Computed values

formula & space group & method & CBM effective mass [mₑ] \\
\hline
orthorhombic C₁₂H₆N₂O₄Pb & Pmn2₁ & r2SCAN+rVV10 & 2.00 \\
triclinic C₃₀H₂₈N₂O₄S₄ & P1̄ & r2SCAN+rVV10 & 3.30 \\
CsNa2SbCl6 & R3 & r2SCAN+rVV10 & 2.70 \\
trigonal RhSeF & P3m1 & r2SCAN+rVV10 & 1.10 \\
cubic intermetallic LiGdNiSn & F4̄3m & r2SCAN & 0.79 \\
Zn4Se2STe & I-42m & PBEsol & 0.11 \\
rhombohedral lanthanum copper cobalt oxide (La₂CuCoO₆) & R3̄ & r2SCAN+U & 1.40 \\
orthorhombic RbAgCO₃ & Ibca & r2SCAN & 2.00 \\
monoclinic rubidium holmium thulium telluride (Rb₃Ho₂TmTe₆) & C2/m & r2SCAN+rVV10 & 0.47 \\
Rb2Te5 & C2/m & r2SCAN+rVV10 & 0.22 \\
orthorhombic potassium aluminum vanadium fluoride (KAlVF₆) & Imma & r2SCAN+U & 0.60 \\
orthorhombic cesium potassium lithium selenide (Cs₂KLiSe₂) & Ibam & r2SCAN+rVV10 & 0.31 \\
monoclinic PbMo₃(BO₃)₄ & C2 & r2SCAN+U & 3.90 \\
hexagonal CsUPo₂ & P6₃/mmc & r2SCAN+rVV10 & 0.40 \\
cubic cesium sodium rhodium iodide (Cs₂NaRhI₆) & Fm3̄m & r2SCAN+rVV10 & 0.44 \\
tetragonal cobalt fluoride (CoF₃) & I4/mcm & r2SCAN+U & 30.00 \\